First-principles data

1. AlGaCo (F4̄3m): PBE cell volume (Z = 4) 182.1 Å³
2. ZrTa3Si2C6 (P3m1): MS-PBEl unit cell volume 159.4 Å³, number of atoms in the cell 12
3. Rb₂In₂Te₆O₁₆ (P1̄): PBE cell volume 482.3 Å³, number of formula units Z 1
4. ZrTiO4 (R-3m): PET-MAD-S 1.6 (machine-learned potential) conventional cell volume (hexagonal axes) 181.6 Å³, number of atoms in the cell 18
5. TaBaO₂N (Pmc2₁): r²SCAN unit-cell volume 141.3 Å³, number of formula units Z 2
6. Li₂As (Pnma): r²SCAN cell volume 189.4 Å³, number of formula units Z 4
7. AlGaP₂ (R3m): LDA volume of the conventional unit cell (hexagonal axes) 238.4 Å³, number of formula units Z 3
8. TiEuO₃Br (C2/m): r²SCAN volume of the conventional unit cell (24 atoms) 391.0 Å³, volume per atom 16.29 Å³
9. V-phase AlSc₂Si₂: r²SCAN volume of the unit cell 173.2 Å³, number of formula units Z 2
10. ZnAgPd₂ (P4/mmm): SOGGA11 unit cell volume (Z = 1) 63.17 Å³
11. SnCdCs₂I₆ (Fm3̄m): r2SCAN+rVV10 volume of the unit cell (Z = 4) 1760 Å³
12. B-Ta₂O₅: r²SCAN cell volume V (28 atoms) 336.8 Å³, volume per atom 12.03 Å³
13. HgCdSeTe (Pmm2): r²SCAN unit cell volume 128.8 Å³, number of formula units Z 1, volume per atom 32.19 Å³
14. D022 Pd₃Ta: PET-OMat (a learned potential that was trained on PBE), at its own relaxed structure and not DFT's volume of the conventional unit cell (Z = 2) 124.6 Å³
15. AsSe (P-3m1): PET-OMat-S+D3(BJ) (machine-learned potential) conventional cell volume (12 atoms) 268.3 Å³
16. Pb3HgSe2Te2 (P3m1): vdW-DF3-opt1 cell volume 312.7 Å³, number of atoms in the cell 8
17. GaInNSb (Pmm2): r²SCAN unit cell volume 84.07 Å³, number of atoms in the cell 4
18. ScInAl2N4 (P4/mmm): PET-OMat-S+D3(BJ) (machine-learned potential) unit-cell volume 82.81 Å³, number of atoms in the cell 8
19. VWTe₄ (Cmm2): r2SCAN+rVV10 unit cell volume 310.5 Å³, number of formula units Z 2
20. WAlO₄ (P1̄): r2SCAN+U unit-cell volume (Z = 2) 118.0 Å³
21. β-GeS₂ (P2₁/c): LDA volume of the conventional unit cell (Z = 16) 1140 Å³
22. TiAs (P6₃/mmc): LDA volume of the conventional unit cell 131.2 Å³, number of atoms in the cell 8
23. Sn₂Cd₂S₃Se (R3m): optB88-vdW volume of the conventional unit cell (hexagonal axes) 580.4 Å³, number of formula units Z 3, volume per atom 24.19 Å³
24. FeCo3Al2 (P4/mmm): r²SCAN unit cell volume 68.28 Å³, number of formula units Z 1
25. ZrSr₆O₈ (Fm3̄m): r²SCAN cell volume 1050 Å³, number of formula units Z 4
26. AgZn5Ga4 (R-3m): PBEsol unit-cell volume (hexagonal axes) 472.9 Å³, number of formula units Z 3, volume per atom 15.76 Å³
27. Cr₂O₃ (Pn3̄m): r2SCAN+U unit cell volume (Z = 2) 101.3 Å³
28. ZnAu₂Pd₃ (Cmmm): r²SCAN unit cell volume (Z = 4) 373.0 Å³
29. Bi₂InLa (Cmcm): r²SCAN volume of the conventional unit cell 529.1 Å³, number of atoms in the cell 16
30. Co₂CaO₄ (Pnma): r²SCAN unit cell volume 260.4 Å³, number of formula units Z 4
31. CoCu₂SiTe₄ (I4̄2m): r²SCAN (remark: not the ground state) volume of the conventional unit cell 415.9 Å³, number of atoms in the cell 16
32. Hg₃Se₂Te (Imm2): SevenNet-l3i5 (machine-learned potential) volume of the unit cell 394.3 Å³, number of formula units Z 2